{"formula": "SnSiGe2", "sg": "Pm", "xc": "DFT-PBEsol", "volume of the unit cell [Å³]": 198.9, "number of formula units Z": 2, "volume per atom [Å³]": 24.86}
{"formula": "Hf5N5Sc", "sg": "C2/m", "xc": "DFT-r2SCAN", "volume of the unit cell (22 atoms) [Å³]": 276.1, "volume per atom [Å³]": 12.55}
{"formula": "Au4MgSc", "sg": "P4/mmm", "xc": "DFT-r2SCAN", "volume of the unit cell [Å³]": 108.2, "number of formula units Z": 1}
{"formula": "Ga2O7Si2", "sg": "C2/m", "xc": "SevenNet-l3i5 (machine-learned potential)", "volume of the unit cell (22 atoms) [Å³]": 236.2}
{"formula": "O4PoPu", "sg": "I4_1/amd", "xc": "r2SCAN+U", "volume of the unit cell (Z = 4) [Å³]": 319.7, "volume per atom [Å³]": 13.32}
{"formula": "anti-NiAs-type niobium nitride", "xc": "PET-MAD-S 1.6 (machine-learned potential)", "volume of the unit cell [Å³]": 42.87, "number of atoms in the cell": 4}
{"formula": "ordered La3PTe0.5S1.5", "sg": "C2/m", "xc": "r2SCAN+rVV10", "volume of the unit cell [Å³]": 657.6, "number of atoms in the cell": 24}
{"formula": "rocksalt titanium carbide", "xc": "BLYP", "volume of the unit cell (Z = 4) [Å³]": 84.17, "volume per atom [Å³]": 10.52}
{"formula": "H6Na2O6Ru", "sg": "P-1", "xc": "r2SCAN+rVV10", "volume of the unit cell [Å³]": 128.7, "number of atoms in the cell": 15, "volume per atom [Å³]": 8.580}
{"formula": "Au2In", "sg": "Fd-3m", "xc": "TPSS", "volume of the unit cell (24 atoms) [Å³]": 487.2}
{"formula": "CeCl5K", "sg": "C2/c", "xc": "r2SCAN+rVV10", "volume of the unit cell (28 atoms) [Å³]": 852.0, "volume per atom [Å³]": 30.43}
{"formula": "Li3LaSb2", "sg": "P-3m1", "xc": "DFT-PBEsol", "volume of the unit cell (Z = 1) [Å³]": 133.9, "volume per atom [Å³]": 22.32}
{"formula": "Ba2LaReO6", "sg": "I4/m", "xc": "DFT-HSE06", "volume of the unit cell [Å³]": 314.6, "number of formula units Z": 2}
{"formula": "CrK2Se3", "sg": "C2/c", "xc": "r2SCAN+rVV10", "volume of the unit cell [Å³]": 676.6, "number of formula units Z": 4}
{"formula": "La2Ni3PtSi4", "sg": "P-4m2", "xc": "DFT-r2SCAN", "volume of the unit cell (10 atoms) [Å³]": 165.5}
{"formula": "Cl6NaPbV", "sg": "P312", "xc": "r2SCAN+U+rVV10", "volume of the unit cell [Å³]": 230.0, "number of formula units Z": 1, "volume per atom [Å³]": 25.55}
{"formula": "Cs4Ag2VPS8", "sg": "F222", "xc": "DFT-HSE06", "volume of the unit cell (Z = 4) [Å³]": 2115}
{"formula": "Nb2S3", "sg": "Pc", "xc": "DFT-r2SCAN", "volume of the unit cell [Å³]": 733.2, "number of atoms in the cell": 40, "volume per atom [Å³]": 18.33}
{"formula": "LaTe2", "sg": "P4/nmm", "xc": "r2SCAN+rVV10", "volume of the unit cell [Å³]": 190.9, "number of atoms in the cell": 6}
{"formula": "AuLiO2", "sg": "C2/m", "xc": "DFT-PBEsol", "volume of the unit cell [Å³]": 89.52, "number of formula units Z": 2, "volume per atom [Å³]": 11.19}
{"formula": "AsCl6Cs3", "sg": "R-3c", "xc": "r2SCAN+rVV10", "volume of the unit cell (hexagonal axes, 60 atoms) [Å³]": 2192}
{"formula": "CoF4Na", "sg": "Cmmm", "xc": "MACE-MPA-0 (machine-learned potential)", "volume of the unit cell (12 atoms) [Å³]": 169.8}
{"formula": "SrMgF4", "sg": "Cmc21", "xc": "SevenNet-l3i5 (machine-learned potential)", "volume of the unit cell [Å³]": 334.8, "number of atoms in the cell": 24}
{"formula": "ordered Zr0.5Hf0.5SSe", "sg": "P-3m1", "xc": "PBE+D3(BJ)", "volume of the unit cell [Å³]": 137.5, "number of atoms in the cell": 6}